Simulation summary

Crystal, Symmetry, Case, Functional, Remark, Electron effective mass m* [mₑ]
BiB4O6(OH)3, P-1, -, r2SCAN+rVV10, -, 1.60
TlCd2F5, Cmcm, -, r2SCAN meta-GGA, -, 0.80
Al2CTe, I-42d, -, HSE06 hybrid DFT, -, 0.28
AgAsS2, C2/c, -, r2SCAN meta-GGA, -, 0.86
CH4N2O, P21212, at 2 GPa, HSE06+D3(BJ), -, 1.83
Li4MnSi2S7, Cc, -, r2SCAN meta-GGA, -, 26.00
Rb4Sm3PuS8, R-3m, -, r2SCAN+rVV10, -, 9.20
Hf2FePtSb2, I-42d, (001) plane strained biaxially by +1.2%, DFT (PBEsol), doubtful, 2.66
Mg3CrN4, Pmn2_1, -, r2SCAN meta-GGA, -, 3.20
AgGaGeSe4, I-4, -, r2SCAN+rVV10, -, 0.20
K3Pr2DyTe6, C2/m, -, r2SCAN+rVV10, -, 0.49
Tl2SCl4Br2, I4/mmm, same cell size and shape as Cs2SCl4Br2, HSE06 hybrid DFT, -, 0.69
ordered GaP0.4As0.6, Imm2, -, r2SCAN meta-GGA, -, 0.08
ordered Hg0.25Mg0.75O, P-4m2, -, HSEsol+SOC, -, 0.36
Al2Se5, C2/m, at 1.5 GPa, DFT-LDA, -, 0.22
ZrSn2S4Se2, Cm, -, TASK, -, 0.78